When the Y_i defect in yttrium aluminum oxide Y4Al2O9 (space group P21/c) is calculated with HSE, the charge-state transition level (+3/+2) referenced to the VBM is 4.98 eV, the charge-state transition level (+3/+2) under the CBM is 1.14 eV, the charge-state transition level (+2/+1) referenced to the VBM is 5.07 eV, the charge-state transition level (+2/+1) under the CBM is 1.06 eV, the charge-state transition level (+1/0) referenced to the VBM is 5.40 eV and the charge-state transition level (+1/0) under the CBM is 0.72 eV.

We ran r2SCAN with HSE06 band edges on the As_Ge defect in Pb3GeO5 (space group P21) and found that its charge-state transition level (+1/−1) referenced to the VBM is 2.46 eV and its charge-state transition level (+1/−1) under the CBM is 0.85 eV.

We ran r2SCAN+rVV10 with HSE06 band edges on Sm at the Ag position in AgInTeS (space group Cc) (remark: further charges may be stable; 4f levels left out) and found that its charge-state transition level (+2/0) referenced to the VBM is 0.97 eV and its charge-state transition level (+2/0) under the CBM is 0.18 eV.

When the Se_Zn defect in ordered Cd0.25Zn0.75Se (space group P-43m) is calculated with r2SCAN with HSE06 band edges (remark: further charges may be stable), the charge-state transition level (+2/+1) referenced to the VBM is 0.15 eV, the charge-state transition level (+2/+1) under the CBM is 1.95 eV, the charge-state transition level (+1/0) referenced to the VBM is 0.56 eV, the charge-state transition level (+1/0) under the CBM is 1.54 eV, the charge-state transition level (0/−2) referenced to the VBM is 1.72 eV and the charge-state transition level (0/−2) under the CBM is 0.37 eV.

When the Sn_Sb defect in CdSb-type ZnSb is calculated with HSE, the charge-state transition level (0/−1) referenced to the VBM is 0.00 eV and the charge-state transition level (0/−1) under the CBM is 0.62 eV.

When the Cl_S defect in AgPS (space group Pnma) is calculated with DD-RSH-CAM, the charge-state transition level (+1/−1) referenced to the VBM is 0.59 eV and the charge-state transition level (+1/−1) under the CBM is 0.40 eV.

We ran r2SCAN+rVV10 with HSE06 band edges on the As_i defect in 2H-WSe2 (space group P63/mmc) (remark: further charges may be stable) and found that its charge-state transition level (+2/0) referenced to the VBM is 0.24 eV, its charge-state transition level (+2/0) under the CBM is 1.26 eV, its charge-state transition level (0/−1) referenced to the VBM is 0.33 eV and its charge-state transition level (0/−1) under the CBM is 1.17 eV.

We ran HSE on the Cl_O defect in scandium tantalum oxide ScTaO4 (space group Pnc2) (Wyckoff site 4c, atomic coordinates 0.19, 0.21, 0.29) (remark: further charges may be stable) and found that its charge-state transition level (+1/0) referenced to the VBM is 4.82 eV and its charge-state transition level (+1/0) under the CBM is 0.42 eV.